DFT results

## BiCdRbBr6 (P312), lattice fixed to that of CsCdBiBr6
HSE06 results
calculated band gap E_g: 4.4 eV

## stannic oxide (Fd-3m)
GW (G0W0@HSE06) results
calculated band gap E_g: 4.5 eV
expt.: SnO2 (P42/mnm): band gap = 3.5 eV (approximate)

## InCuCa (Pnma)
r2SCAN results
calculated band gap E_g: 0.0 eV

## TcTe2O6 (P4bm)
HSE06 results
calculated band gap E_g: 2.6 eV